{"formula": "Cu2NiIr2Ru3", "sg": "C222", "xc": "PBEsol", "cell volume V (Z = 2) [Å³]": 204.7, "volume per atom [Å³]": 12.79}
{"formula": "Al2PuAmO6", "sg": "Cm", "xc": "r2SCAN", "cell volume V (Z = 2) [Å³]": 211.0, "volume per atom [Å³]": 10.55}
{"formula": "1T-SnSe2", "sg": "P-3m1", "xc": "r²SCAN+rVV10", "volume of the unit cell (Z = 1) [Å³]": 79.00, "volume per atom [Å³]": 26.33}
{"formula": "C7H6N4Te", "sg": "P-1", "xc": "r²SCAN+D4", "volume of the unit cell [Å³]": 409.5, "number of formula units Z": 2}